We ran r2SCAN on thortveitite-type Mg2As2O7 and found that its conventional cell volume is 259.8 Å³, its number of atoms in the cell is 22 and its volume per atom is 11.81 Å³.
We ran r2SCAN on NaMg2AlS4 (No. 121) and found that its cell volume is 362.9 Å³ and its number of atoms in the cell is 16.
We ran r2SCAN on La4Zn2In (No. 166) and found that its volume of the conventional unit cell (hexagonal axes, 21 atoms) is 626.7 Å³ and its volume per atom is 29.84 Å³.
When Mg2SnGeN4 (Pc) is calculated with HSE06, the unit-cell volume (16 atoms) is 203.5 Å³ and the volume per atom is 12.72 Å³.
When BaCaMg4Au6 (I4/mmm) is calculated with r2SCAN, the volume of the unit cell is 496.2 Å³ and the number of formula units Z is 2.
We ran r²SCANh on Ba2LuBiO6 (R-3) and found that its unit cell volume (hexagonal axes) is 461.4 Å³, its number of atoms in the cell is 30 and its volume per atom is 15.38 Å³.
When LaNiPt3Ga6 (No. 187) is calculated with r2SCAN, the volume of the unit cell is 182.8 Å³ and the number of atoms in the cell is 11.
We ran PBEsol on CoPd4Ni2Fe (No. 99) and found that its unit cell volume (Z = 1) is 102.3 Å³ and its volume per atom is 12.79 Å³.
We ran vdW-DF2 on Li5TaO5 (No. 12) and found that its conventional cell volume (Z = 2) is 226.1 Å³ and its volume per atom is 10.28 Å³.
We ran r2SCAN on Nb4SiC2 (No. 63) and found that its unit-cell volume (28 atoms) is 382.2 Å³.
When Y6MoO12 (No. 148) is calculated with PET-OMat-S (machine-learned potential), the unit cell volume (hexagonal axes, Z = 3) is 782.1 Å³.
We ran r2SCAN on YPdCu2Ga4 (R-3m) and found that its unit-cell volume (hexagonal axes) is 393.1 Å³, its number of formula units Z is 3 and its volume per atom is 16.38 Å³.
We ran r²SCAN+rVV10 on AuAlS2 (No. 166) and found that its unit cell volume (hexagonal axes) is 229.4 Å³, its number of formula units Z is 3 and its volume per atom is 19.12 Å³.
We ran revTPSS on CoFeAl (No. 107) and found that its unit-cell volume (Z = 2) is 69.29 Å³ and its volume per atom is 11.55 Å³.
When HfGeSe4 (No. 88) is calculated with PBEsol, the cell volume V is 534.5 Å³ and the number of atoms in the cell is 24.
We ran r2SCAN on Sc3Zr4Al (No. 71) and found that its cell volume V is 365.9 Å³ and its number of formula units Z is 2.
We ran r²SCAN+rVV10 on Cu16Hg7RuSi8Te24S8 (No. 8) and found that its conventional cell volume is 3190 Å³ and its number of formula units Z is 2.
We ran SCAN on fcc Ir and found that its unit cell volume is 55.08 Å³ and its number of atoms in the cell is 4.
When Sc2Zr2Ag (No. 139) is calculated with HSE03, the unit cell volume (10 atoms) is 223.5 Å³.
We ran PBE on Cu2ZnSnS4 (I-42m) and found that its conventional cell volume is 327.9 Å³, its number of formula units Z is 2 and its volume per atom is 20.49 Å³.
We ran r2SCAN on LaIrSn (No. 189) and found that its unit-cell volume (9 atoms) is 207.5 Å³.
We ran rVV10 on C2I4O2Pt2 (No. 15) and found that its unit cell volume (40 atoms) is 1131 Å³ and its volume per atom is 28.26 Å³.
We ran PBEsol on BAl2P2As (Imm2) and found that its unit cell volume is 215.7 Å³ and its number of formula units Z is 2.
When TaNbPtS6 (No. 8) is calculated with rev-vdW-DF2, the cell volume V (18 atoms) is 363.5 Å³ and the volume per atom is 20.19 Å³.